compound & symmetry & case & method & result \\
\hline
GaSeCl & Pnnm, no. 58 & - & r2SCAN & electronic contribution to the dielectric constant from r2SCAN 4.67 \\
antifluorite K2PtCl6 & - & - & HSE06@PBE & theoretical E_gap 3.11 eV \\
TlGeI2Cl & Pm, no. 6 & - & r2SCAN+rVV10 & formation enthalpy -0.63 eV per atom \\
K2PtCl4 & P4/mmm, no. 123 & - & PBE & net magnetic moment μ 0.00 Bohr magnetons per atom \\
PdSn2S2 & R-3, no. 148 & - & r2SCAN+rVV10 & formation enthalpy -0.42 eV per atom \\
PbIBr & Pnma, no. 62 & - & PBE & average volume per atom 46.4 A^3/atom \\
RuPo2 & R3 & - & r2SCAN+rVV10 & average volume per atom 27.4 A^3/atom \\
Ba4AlSi3 & Pmc2_1, no. 26 & - & r2SCAN & RMS Fermi velocity vF,rms 2.71 10⁵ m/s \\
LuOCl & C2/m & - & r2SCAN & ρ_calc 6.41 g/cm³; crystal binding energy relative to isolated atoms 6.15 eV per atom \\
NbGe3 & I4/mmm, no. 139 & - & PBE & N(E) within ~0.2 eV of EF 0.754 states/eV per atom; Fermi-surface average of vF 4.857 10⁵ m/s \\
H2FeO2 & P-3m1, no. 164 & two-dimensional (2D) nanosheet, 1 layer & vdW-DF & cleavage energy 0.51 J/m2 \\
Hf3ZrSn2C2 & P3m1, no. 156 & - & r2SCAN & ρ_calc 10.53 g/cm³; energy relative to competing phases 14 meV per atom; crystal binding energy relative to isolated atoms 6.66 eV per atom; electronic DOS g(EF) 0.37 per eV per atom \\